| Formula | Symmetry | Method | Remark | Result |
|---|---|---|---|---|
| B2 CoFe | Pm-3m | MACE-MPA-0 (machine-learned potential) | - | unit-cell volume 23.32 Å³; number of formula units Z 1 |
| Eu2AgMg | Amm2 | r2SCAN | doubtful: it relaxed to a cell whose proportions differ from the given one's by over 8% | cell volume V (8 atoms) 251.8 Å³ |
| rock-salt LaS | No. 225 | r²SCAN+rVV10 | - | volume of the conventional unit cell 201.8 Å³; number of formula units Z 4 |
| Ni2PdCo | No. 12 | PBE | - | volume of the conventional unit cell (Z = 2) 97.32 Å³ |
| SnIrSc2 | No. 123 | SevenNet-0 (machine-learned potential) | - | unit cell volume (4 atoms) 81.13 Å³; volume per atom 20.28 Å³ |
| VGaO4 | No. 1 | PBEsol | - | cell volume V 284.1 Å³; number of atoms in the cell 24 |
| NiIrSi4 | No. 166 | r2SCAN | - | unit cell volume (hexagonal axes, 18 atoms) 255.3 Å³ |
| Bi4AuSn4Cu | No. 5 | PET-OMAD-S (machine-learned potential) | - | unit cell volume (Z = 2) 527.0 Å³ |
| In8ZnBi8Sr7Ba8O48 | No. 1 | B3LYP | - | unit cell volume 1204 Å³; number of atoms in the cell 80 |
| In6PAs3Sb2 | No. 156 | PBE | - | volume of the conventional unit cell 301.2 Å³; number of atoms in the cell 12 |
| WVSr2O6 | No. 87 | r2SCAN | - | unit cell volume 245.6 Å³; number of atoms in the cell 20; volume per atom 12.28 Å³ |
| VO2 | No. 141 | PET-OMat-S (machine-learned potential) | - | volume of the conventional unit cell (Z = 4) 136.9 Å³ |
| inverse spinel SnMg2O4 | No. 74 | MACE-MPA-0 (machine-learned potential) | - | volume of the conventional unit cell (Z = 4) 335.0 Å³ |
| TiScNO2 | No. 24 | AM05 | - | conventional cell volume 213.2 Å³; number of formula units Z 4; volume per atom 10.66 Å³ |
| Tl4AsF | No. 166 | PBEsol | - | volume of the unit cell (hexagonal axes) 459.3 Å³; number of formula units Z 3 |
| CoMgSb | No. 216 | PET-OMat-S (machine-learned potential) | - | conventional cell volume (Z = 4) 222.6 Å³; volume per atom 18.55 Å³ |
| Cd2Li5N3 | No. 166 | r2SCAN | - | unit cell volume (hexagonal axes) 699.0 Å³; number of atoms in the cell 60 |
| Al3Ir2Sr2 | No. 12 | r2SCAN | - | unit cell volume 305.2 Å³; number of formula units Z 2 |
| TiLaCsO4 | No. 11 | r2SCAN | - | unit cell volume (Z = 2) 291.3 Å³ |
| Na4MgZn3As4 | I-42m | PET-OMAD-S (machine-learned potential) | - | cell volume V (24 atoms) 495.0 Å³ |
| InSc5N6 | No. 65 | PBE | - | unit-cell volume 283.2 Å³; number of formula units Z 2; volume per atom 11.80 Å³ |
| BiCuBaTe3 | No. 11 | r2SCAN | - | unit cell volume 408.8 Å³; number of formula units Z 2 |
| In2TeMoO8 | Cmmm | r2SCAN | - | cell volume V 295.2 Å³; number of formula units Z 2 |
| AlBeSr2 | No. 160 | LDA | - | volume of the unit cell (hexagonal axes, 12 atoms) 372.2 Å³ |